PtPdGe2 [P-3m1] by DFT (r2SCAN) => computed energy gap 0.00 eV
IrOs2Sc3Ge2B [Amm2] by DFT (r2SCAN) => E_f -0.83 eV per atom
Mo2HfO [Cmmm] by DFT (r2SCAN) => electronic DOS in a window of about ±0.2 eV centered on the Fermi energy 0.622 states/eV per atom, average Fermi velocity 4.114 10⁵ m/s, direction-averaged Drude plasma frequency 4.905 eV, (ρλ)_avg over directions 10.44 10⁻¹⁶ Ω m²
SbB2O4F [P32] by DFT (r2SCAN) => B/G ratio 1.44, compressional wave velocity 5.82 km/s, transverse speed of sound 3.49 km/s, average sound speed v_avg 3.86 km/s, Debye temperature θD 524 K, minimum lattice contribution to the thermal conductivity 1.5 W m-1 K-1
TaCoKSe3 [P21/m] by DFT (r2SCAN) => DOS(EF) 0.14 per eV per atom
Nb2Ta [I4/mmm] by DFT (r2SCAN) => magnetic moment 0.00 μB/atom
aluminium arsenide, H interstitial complexed with the H interstitial by hybrid DFT (HSE06) => magnetic moment (q = 0) 0 μB
NiTiC [P-62m] by DFT-PBEsol => c33 437.8 GPa, c44 163.8 GPa, Poisson's ratio from the Hill-averaged bulk and shear moduli 0.279, polycrystalline longitudinal sound velocity 8.251 km/s, isotropic aggregate VS 4.565 km/s, Debye temperature ΘD from the average sound velocity 715.8 K
Ni2CoP2 [R-3m] by r2SCAN+rVV10 (remark: the magnetic order is undecided) => magnetic moment 0.00 μB/atom
interface between Ti2Pd3 and AlGaN2(10-10) by r2SCAN with HSE06 band edges (remark: this method failed its lab check) => ΦBn 1.15 eV, ΦBp 3.03 eV
WZrSrBaO4N2 [Cc] by r2SCAN+rVV10 => bulk modulus 137 GPa
Sb2B4O12C2 [C2/c] by r2SCAN+rVV10 => V/N 12.8 Å³ per atom
Ba4MgC4N8F2 [P21/c] by DFT (r2SCAN) => static k value 11.3
matlockite-type barium fluoride iodide [P4/nmm] by r2SCAN+rVV10 => constant-volume specific heat capacity at 298 K 0.254 J g⁻¹ K⁻¹
BaMg2P2(0001) [P-3m1]/WO3(001) [P4/nmm] by r2SCAN+rVV10 => work of interfacial separation 1.04 J/m², minimum interfacial distance 1.69 Å
C4H12BKO12Sr [P1] by r2SCAN+rVV10 and r2SCAN => k²_max (thickness-shear mode) 11.6 %, thin-film piezo coefficient e31f (max.) 0.49 C m⁻², maximum energy harvesting figure of merit 4.9 GPa
PbS2 [P-3m1] by r2SCAN+rVV10 => magnetic moment 0.00 μB/atom
Ba5B3O9Br [C2221] by DFT (r2SCAN) => elastic stiffness C44 21.2 GPa, elastic stiffness C55 18.2 GPa, elastic stiffness C66 17.6 GPa
KMn2O9HP2 [P21/m] by r2SCAN+U => absolute value of the nuclear quadrupole coupling constant of hydrogen 0.262 MHz, highest nuclear quadrupole resonance frequency of hydrogen 0.201 MHz
TiN(001) on ZnTiO3(0001) (ilmenite structure) by r2SCAN+rVV10 (remark: this method failed a lab check: a work of adhesion's change between two substrates) => work of separation (WoS) 0.99 J/m², interfacial work of adhesion (bounded above by 2γ of the metal) 0.99 J/m², contact angle (CA) 117 °
wurtzite cadmium(II) telluride [P63mc] by r2SCAN+rVV10 and r2SCAN => frequency ω of the strongest infrared-active mode 141 cm⁻¹, highest infrared intensity among the vibrational modes 149 km/mol, sum of infrared (IR) band intensities 232 km/mol, maximum polar LO phonon wavenumber 167 cm⁻¹; vs measured: CdTe (F-43m): zone-centre LO phonon 21.1 meV (bulk)
Y3Pd7Ge2 [I4/mmm] by DFT (r2SCAN) => germanium electric field gradient (Vzz) -2.44 ×10²¹ V/m², asymmetry parameter of the electric field gradient at Ge 0.00, absolute value of the nuclear quadrupole coupling constant of germanium 11.6 MHz, highest nuclear quadrupole resonance frequency of germanium 1.93 MHz
SnZn3Ir2Ca2 [Cm] by DFT (r2SCAN) => orbital-resolved DOS at EF for Ca 3d (eV⁻¹ per Ca atom) 0.36, orbital-resolved DOS at EF for Ir 5d (eV⁻¹ per Ir atom) 0.52, orbital-resolved DOS at EF for Zn 3d (eV⁻¹ per Zn atom) 0.013, orbital-resolved DOS at EF for Sn 5s (eV⁻¹ per Sn atom) 0.060, orbital-resolved DOS at EF for Sn 5p (eV⁻¹ per Sn atom) 0.63
Sr2LaTaN4 [Pmn21], electrons by HSE06 + SOC => max. power factor/τ (T = 300 K) 6.9 ×10¹⁰ W/(m K² s), max. power factor/τ (T = 600 K) 19 ×10¹⁰ W/(m K² s), max. power factor/τ (T = 900 K) 31 ×10¹⁰ W/(m K² s)
Zn6Au4La [P-6m2] by DFT (r2SCAN) => modulus of rigidity 19.9 GPa, E-modulus 56.2 GPa, transverse contraction ratio 0.41, density 11.1 g/cc, bulk modulus (K) 105 GPa, universal elastic anisotropy index 0.65
Mg2HfZr4 [Cmmm] by DFT (r2SCAN) => intensity reflection coefficient at 450 nm 59 %, intensity reflection coefficient at 550 nm 61 %, intensity reflection coefficient at 633 nm 64 %, intensity reflection coefficient at 650 nm 64 %
Ca3GeAs4 [Pnma] by r2SCAN+rVV10 => E_f -0.91 eV per atom
Sc2GeS4 [Pnma] by HSE06 + SOC => thermopower S (undoped, a direction, 900 K) -742 μV K⁻¹
germanium(II) sulfide [R-3m] by r2SCAN+D4 => E_f -0.26 eV per atom; vs measured: GeS (orthorhombic, Pnma): formation enthalpy -69 kJ/mol
RhNi6Fe3 [P21/m] by DFT (r2SCAN) => avg. Bader vol. (Fe) 10.5 Å³, avg. Bader vol. (Ni) 11.2 Å³, avg. Bader vol. (Rh) 14.4 Å³
Ti4CuC2Sb [P-6m2] by DFT-PBEsol (remark: without LO-TO splitting) => highest optical phonon frequency at Γ 616 cm⁻¹
ordered Zr0.5Ti0.5Ta [F-43m] by r2SCAN + SOC => orbital contribution to the Ti magnetic moment with spins oriented along the a axis -0.059 μB